1. tetragonal TiPd2Al3 in P4/mmm, tetragonal: r2SCAN meta-GGA formation energy -0.75 eV per atom